Calculated properties

Calculations on orthorhombic B2 Mo4 Si1 Tc1 [Fmm2] with r2SCAN yield a magnetic moment of 0.00 μB/formula unit.
With r2SCAN, we obtain for Zr2PdAl2 [P4/mbm] a net moment of 0.00 μB/formula unit.
Calculations on orthorhombic La1 Pt1 Te1 [Pnma] with r2SCAN+rVV10 yield a magnetic moment of 0.00 μB per formula unit.
With r2SCAN+U+rVV10, we obtain for monoclinic Cl6 Cu1 K2 V1 [C2] a total magnetic moment of 2.0 μB/formula unit.
With MS2, we obtain for cubic Fe4 Ga3 Si1 [Im3̄m] (remark: another spin order may be lower) a net magnetic moment of 5.23 μB per formula unit.
With r2SCAN+U, we obtain for rhombohedral La2 Ni1 O6 Pd1 [R3̄] a total magnetic moment of 0.00 μB per formula unit.
Calculations on orthorhombic H4 La1 Ni1 [Cmcm] with r2SCAN yield a total magnetic moment per formula unit of 0.00 μB.
Calculations on rhombohedral Bi1 Li2 Mg1 Se4 Tl1 [R3m] with r2SCAN yield a magnetic moment of 0.00 μB per formula unit.